Calculated properties

When tetragonal La₂MnIr₄Ge₃ (P4̄m2, no. 115) is calculated with r2SCAN, the N(EF) with SOC is 0.55 per eV per atom.
When zinc-blende cobalt(II) oxide (F4̄3m, no. 216) is calculated with r2SCAN+U, the mean Bader atomic volume of cobalt is 11.0 Å^3 and the mean Bader atomic volume of oxygen is 12.7 Å^3.
When triclinic C₁₄H₁₂O₂S₂ (P1̄, no. 2) is calculated with r2SCAN+rVV10, the S 3p orbital occupancy per atom is 2.7 and the normalized first moment of the occupied S 3p projected density of states about the VBM is -4.67 eV.
We ran r2SCAN on orthorhombic Y₃Ni₃Ga (Cmcm, no. 63) and found that its mean Bader atomic volume of yttrium is 16.6 Å^3, its mean Bader atomic volume of nickel is 20.5 Å^3 and its mean Bader atomic volume of gallium is 21.0 Å^3.
We ran r2SCAN+rVV10 on Cs2NiSb2 (Cmcm) and found that its Sb quadrupolar coupling magnitude is 361 MHz and its highest nuclear quadrupole resonance frequency of antimony is 108 MHz.
We ran r2SCAN on orthorhombic MgCu₁₄Si (Amm2, no. 38) and found that its Cu 3d partial density of states at the Fermi level per eV per Cu atom is 0.10 and its Si 3p partial density of states at the Fermi level per eV per Si atom is 0.47.
When cubic Nd₂Mn₂O₇ (Fd3̄m, no. 227) is calculated with r2SCAN+U (remark: 4f moments left out), the maximum atomic magnetic moment μ_max is 2.78 μB, the μ_0M_s is 0.53 T and the ferromagnetic stabilization energy relative to the lowest competing magnetic order is 6 meV per magnetic atom.
We ran r2SCAN on tetragonal ordered IrGa₀.₇₅Al₀.₂₅ (P4/mmm, no. 123) and found that its E_form is -0.58 eV atom⁻¹.
When tetragonal Ca₂NiCoN₂ (P4₂/mnm, no. 136) is calculated with r2SCAN, the mass density is 4.25 g/cc.
When trigonal Mn₂BrF₃ (P3̄m1, no. 164) is calculated with r2SCAN+U+rVV10, the m(Br) is 0.07 μB and the m(F) is 0.08 μB.
When monoclinic CaV₅O₇ (P2₁/c, no. 14) is calculated with r2SCAN+U, the energy above the convex hull is 17 meV per atom and the mass density is 4.99 g/cc.
We ran r2SCAN+rVV10 on Zr2AsSe6 (C2/m) and found that its As quadrupolar coupling magnitude is 32.6 MHz and its highest nuclear quadrupole resonance frequency of arsenic is 16.3 MHz.